Calculated properties

## Dy(SeO3)Cl (Pnma)
r2SCAN results
mean Bader charge (Dy): 2.26 e
mean Bader charge (Se): 2.14 e
mean Bader charge (Cl): -0.77 e
mean Bader charge (O): -1.21 e

## Ca4Pd (I41/amd)
r2SCAN results
mean Bader charge (Ca): 0.95 e
mean Bader charge (Pd): -3.16 e